DFT results

DFT (PBEsol) run on Ba7Sr [Im-3m] finished: PBEsol orientation-averaged coefficient of linear thermal expansion α at 300 K in the full quasiharmonic approximation = 20.4 ppm/K, degree of compensation of positive thermal expansion by NTE modes at T = 300 K, calculated with PBEsol = 0.0 %
DFT (PBEsol) run on Ge3Pa [Pm-3m] finished: PBEsol orientation-averaged coefficient of linear thermal expansion α at 300 K in the full quasiharmonic approximation = 12.0 ppm/K, degree of compensation of positive thermal expansion by NTE modes at T = 300 K, calculated with PBEsol = 0.0 %
DFT (PBEsol) run on MgPdPrZn3 [R3m] finished: PBEsol orientation-averaged coefficient of linear thermal expansion α at 300 K in the full quasiharmonic approximation = 19.8 ppm/K, degree of compensation of positive thermal expansion by NTE modes at T = 300 K, calculated with PBEsol = 0.0 %, mismatch between the PBEsol mean linear thermal expansion coefficient at 300 K and 21 × 10⁻⁶ K⁻¹ = 3.2 ppm/K
PBEsol, fully quasi-harmonic run on AcI6Pr [P-6] finished: PBEsol orientation-averaged coefficient of linear thermal expansion α at 300 K in the full quasiharmonic approximation = 25.1 ppm/K
PBEsol, fully quasi-harmonic run on ErIn2Pm [Fm-3m] finished: PBEsol orientation-averaged coefficient of linear thermal expansion α at 300 K in the full quasiharmonic approximation = 15.6 ppm/K